Computed values

According to r2SCAN+U, VTa2Ba3O9 (01-11) (#164) (top layer Ba3O3, then Ta2VO6, from the bulk band edges) (remark: The ionisation energy lies outside the usual range, so it may be wrong) has a conduction band minimum below the vacuum level of -0.04 eV.